According to r2SCAN, La<sub>3</sub>Pd<sub>4</sub>Sn<sub>4</sub> (No. 71) has a width of hyperbolic range of 0.00 eV and a mean interband ε2 from 800 to 2500 nm of 34.
At the r2SCAN level, Y<sub>3</sub>Cu<sub>5</sub> (No. 63) shows a width of hyperbolic range of 0.00 eV and a mean interband ε2 from 800 to 2500 nm of 53.
At the r2SCAN level, Y2Mg3Cu2 (C2/m) shows a width of hyperbolic range of 0.00 eV and a mean interband ε2 from 800 to 2500 nm of 42.
At the r2SCAN level, In3GaSn2 (Cmmm) shows a width of hyperbolic range of 0.00 eV and a mean interband ε2 from 800 to 2500 nm of 60.